{"compound": "Ru11Si5", "space_group": "Pm-3m", "method": "PBEsol", "remark": "another spin order may be lower", "magnetic moment per formula unit [μB]": 3.02}
{"compound": "monoclinic Np2O7Tl2", "space_group": "No. 12", "method": "r²SCAN", "magnetic moment per formula unit [μB]": 0.00}
{"compound": "orthorhombic Co2Sc6Si", "space_group": "No. 71", "method": "r²SCAN", "magnetic moment per formula unit [μB]": 0.00}
{"compound": "orthorhombic Cs4MnSe4", "space_group": "No. 40", "method": "r2SCAN+rVV10", "magnetic moment per formula unit [μB]": 0.00}
{"compound": "tetragonal Hf3SeTe", "space_group": "No. 123", "method": "r2SCAN+rVV10", "magnetic moment per formula unit [μB]": 0.00}
{"compound": "hexagonal FeGeN2", "space_group": "No. 194", "method": "LDA", "remark": "another spin order may be lower", "magnetic moment per formula unit [μB]": 1.59}
{"compound": "cubic Ge3Ti", "space_group": "No. 223", "method": "PBE", "magnetic moment per formula unit [μB]": 0.35}
{"compound": "rhombohedral Ta4TiW3", "space_group": "No. 160", "method": "r²SCAN", "magnetic moment per formula unit [μB]": 0.00}
{"compound": "CrB2O3F2", "space_group": "Cmc21", "method": "r2SCAN+rVV10", "magnetic moment per formula unit [μB]": 0.00}
{"compound": "cubic Ga3GdOs", "space_group": "No. 221", "method": "r²SCAN", "magnetic moment per formula unit [μB]": 2.26}
{"compound": "tetragonal AlLaO4Sr", "space_group": "No. 107", "method": "r2SCAN+U", "magnetic moment per formula unit [μB]": 0.00}
{"compound": "orthorhombic ClTe2", "space_group": "No. 62", "method": "HSEsol", "magnetic moment per formula unit [μB]": 0.00}
{"compound": "tetragonal Ge2Ir2La", "space_group": "No. 129", "method": "r²SCAN", "magnetic moment per formula unit [μB]": 0.00}
{"compound": "matlockite-type BrCaF", "method": "r2SCAN+rVV10", "magnetic moment per formula unit [μB]": 0.00}
{"compound": "cubic CrN6ReTh2", "space_group": "No. 225", "method": "r²SCAN", "magnetic moment per formula unit [μB]": 0.00}
{"compound": "monoclinic O4VZn2", "space_group": "No. 12", "method": "optB88-vdW", "magnetic moment per formula unit [μB]": 1.00}
{"compound": "cubic AlNb6Rh", "space_group": "No. 200", "method": "r²SCAN", "magnetic moment per formula unit [μB]": 0.00}
{"compound": "orthorhombic EuMnSi", "space_group": "No. 62", "method": "PBE+U", "magnetic moment per formula unit [μB]": 4.28}
{"compound": "Zn2V2O7", "space_group": "C2/c", "method": "PBE+U", "magnetic moment per formula unit [μB]": 0.00}
{"compound": "tetragonal AsCaZr", "space_group": "No. 139", "method": "r2SCAN+rVV10", "magnetic moment per formula unit [μB]": 0.00}
{"compound": "tetragonal IrTi5Zn2", "space_group": "No. 139", "method": "r²SCAN", "magnetic moment per formula unit [μB]": 0.00}
{"compound": "tetragonal PbTeTm2", "space_group": "No. 141", "method": "r2SCAN+rVV10", "remark": "4f moments left out", "magnetic moment per formula unit [μB]": 0.00}
{"compound": "orthorhombic Cl5K2LiMn", "space_group": "No. 36", "method": "r2SCAN+U+rVV10", "magnetic moment per formula unit [μB]": 0.00}
{"compound": "hexagonal B2Cu3Dy", "space_group": "No. 191", "method": "PBEsol+SOC", "remark": "another spin order may be lower", "magnetic moment per formula unit [μB]": 4.79}